Computed values

Formula & Theory & Band offset CBM(Mg$_{0.25}$Zn$_{0.75}$O) − CBM(ZnO) [eV] & Computed band gap of ZnO [eV] & Computed band gap of Mg$_{0.25}$Zn$_{0.75}$O [eV] \\
\hline
ZnO/Mg$_{0.25}$Zn$_{0.75}$O heterojunction (substrate: GaN(0001)) & HSE06+SOC & 0.338 & 2.46 & 3.02 \\